Simulation summary

Hf4CuN2S in #187 by r²SCAN+SOC → volume of the conventional unit cell 116.3 Å³, number of formula units Z 1, volume per atom 14.53 Å³
FePt2Ni in #47 by rVV10 → volume of the conventional unit cell 56.13 Å³, number of atoms in the cell 4, volume per atom 14.03 Å³
Be3CdSeTe3 in #160 by GFN1-xTB (tight binding) → volume of the conventional unit cell (hexagonal axes) 558.5 Å³, number of formula units Z 3
Ta2Pb2CS2 in #166 by rev-vdW-DF2 → cell volume V (hexagonal axes, 21 atoms) 424.2 Å³, volume per atom 20.20 Å³
Ga4PN3 in Pm-3m by MACE-MPA-0 (machine-learned potential) → volume of the unit cell (8 atoms) 94.27 Å³, volume per atom 11.78 Å³
BaPbZr2O6 in #25 by SevenNet-l3i5 (machine-learned potential) → volume of the unit cell 153.7 Å³, number of atoms in the cell 10
Co2Al5 in #194 by r2SCAN → cell volume V (Z = 4) 377.4 Å³
LaNiZnAl in #160 by r2SCAN → unit cell volume (hexagonal axes, Z = 3) 240.7 Å³, volume per atom 20.06 Å³
CuPtMo2S6 in #166 by r²SCAN+rVV10 → cell volume (hexagonal axes, 30 atoms) 519.9 Å³, volume per atom 17.33 Å³
LaPtZn in #187 by r2SCAN → unit-cell volume 67.44 Å³, number of atoms in the cell 3, volume per atom 22.48 Å³
Hf3SnO8 in #2 by r2SCAN → unit-cell volume 278.2 Å³, number of formula units Z 2, volume per atom 11.59 Å³
ZnGaPS in #31 by r2SCAN → unit cell volume 159.7 Å³, number of atoms in the cell 8
LiReO2F4 in #20 by r2SCAN → cell volume (Z = 4) 481.0 Å³
RhAsSe in #198 by PET-OMAD-S (machine-learned potential) → unit cell volume (12 atoms) 207.7 Å³
In2Si2O7 in #12 by PBE → unit-cell volume (22 atoms) 272.8 Å³
Zr3Ru2OsB3 in #38 by r2SCAN → volume of the conventional unit cell (Z = 4) 479.5 Å³, volume per atom 13.32 Å³
SnSiGe2 in #8 by PBE → unit cell volume 616.7 Å³, number of formula units Z 6
HfZr3O8 in I-42m by PBEsol → volume of the unit cell 264.5 Å³, number of formula units Z 2
RbNb3O8 in P21/m by r2SCAN → unit cell volume 379.7 Å³, number of formula units Z 2
Ta2WMoP4 in #25 by PBEsol → cell volume 118.6 Å³, number of atoms in the cell 8, volume per atom 14.82 Å³
ScGaO3 in #12 by SevenNet-l3i5 (machine-learned potential) → unit cell volume 227.6 Å³, number of atoms in the cell 20, volume per atom 11.38 Å³
Mg3ZnSe4 in Amm2 by PBEsol → conventional cell volume 421.3 Å³, number of atoms in the cell 16
BaSn in #123 by PET-OMat-S (machine-learned potential) → conventional cell volume (Z = 1) 76.18 Å³
YGa4 in #11 by PET-OMat-S (machine-learned potential) → unit-cell volume 202.0 Å³, number of formula units Z 2, volume per atom 20.20 Å³